DFT results

Q: What does DFT-PBEsol give for Fe5Nb4Sc in #123 (remark: another spin order may be lower)?
A: The total spin moment is 2.91 μB/formula unit.

Q: What does DFT-r2SCAN give for IrCrMgS4 in #74?
A: The net magnetic moment is 0.00 μB/formula unit.

Q: What does r2SCAN+rVV10 give for AgBa6Te2I3 in #12?
A: The magnetic moment is 0.00 μB per formula unit.

Task: estimate the DFT-r2SCAN result for TiSc2N3 in #164.
Answer: magnetic moment 0.00 μB per formula unit

Task: estimate the DFT-r2SCAN result for MgZnSn2As4 in I-4.
Answer: total magnetic moment per formula unit 0.00 μB

Q: What does DFT-r2SCAN give for RhSrGeH in #129?
A: The total spin moment is 0.00 μB/formula unit.

Task: estimate the DFT-r2SCAN result for BiNaS2 in #227.
Answer: net magnetic moment 0.00 μB per formula unit

Q: What does DFT-PBEsol give for MnNbP in #62 (remark: other calculations of this phase find no net moment)?
A: The magnetic moment is 1.03 μB per formula unit.